| compound | space group | theory | energy above the convex hull [meV atom⁻¹] | E_coh [eV/atom] | density of states at the Fermi level [per eV per atom] | γ_band [mJ/(mol K²)] | crystallographic density Dx [g/cm3] | spin-orbit-corrected formation energy per atom [eV/atom] |
|---|---|---|---|---|---|---|---|---|
| Cr-Ru-Ir compound Cr4RuIr3 | I4/mmm, No. 139 | DFT (r2SCAN) | 53 | 5.34 | 1.23 | 23.28 | 13.56 | -0.137 |